Computed values

PET-OMat-S (machine-learned potential) gives tetragonal SnIr2LaSi in I4mm a unit cell volume (10 atoms) of 200.5 Å³ and a volume per atom of 20.05 Å³. DFT-PBEsol gives Ga4Sb3As in P-43m a unit cell volume of 217.1 Å³ and a number of atoms in the cell of 8. DFT-HSE06 predicts that HfVC in Pmn21 has a unit cell volume of 79.96 Å³, a number of atoms in the cell of 6 and a volume per atom of 13.33 Å³. PW91 gives orthorhombic PtSi a unit cell volume (Z = 4) of 124.6 Å³ and a volume per atom of 15.58 Å³. r2SCAN+U gives triclinic AuMn2LaTe2O12 in P-1 a unit cell volume of 232.4 Å³, a number of atoms in the cell of 18 and a volume per atom of 12.91 Å³. DFT-r2SCAN gives monoclinic ordered Bi2Mo0.5W0.5O6 in Cm a unit cell volume of 497.8 Å³ and a number of atoms in the cell of 36. r2SCAN+D3(BJ) predicts that monoclinic C6H4INO in P2_1 has a unit cell volume of 331.4 Å³, a number of formula units Z of 2 and a volume per atom of 12.75 Å³. DFT-PBE gives Sr4Hf3O10 in I4/mmm a unit cell volume of 503.9 Å³, a number of formula units Z of 2 and a volume per atom of 14.82 Å³. SevenNet-l3i5 (machine-learned potential) gives trigonal BiSrSbO6 in P312 a unit cell volume (9 atoms) of 143.6 Å³. DFT-r2SCAN predicts that orthorhombic ZnNi2Y2 in Immm has a unit cell volume (10 atoms) of 182.8 Å³. DFT-PBEsol gives tetragonal Rh3Nb2Mg in P4/mmm a unit cell volume of 91.09 Å³ and a number of atoms in the cell of 6. DFT-PBEsol predicts that Ba6MgLi in I4/mmm has a unit cell volume (Z = 2) of 792.7 Å³.